When Cu2O (P21/m) is calculated with r2SCAN, the elastic constant (C44) is 75.6 GPa, the elastic constant (C55) is 24.0 GPa, the elastic constant (C66) is 17.8 GPa, the elastic constant (C15) is 10.8 GPa, the elastic constant (C25) is 13.6 GPa and the elastic constant (C35) is 41.8 GPa.
When the lanthanum rhodium gold silicide La2Rh2AuSi3 (No. 38) is calculated with r2SCAN, the elastic constant (C11) is 222 GPa, the elastic constant (C12) is 86.3 GPa, the elastic constant (C13) is 90.1 GPa, the elastic constant (C22) is 195 GPa, the elastic constant (C23) is 88.2 GPa and the elastic constant (C33) is 187 GPa.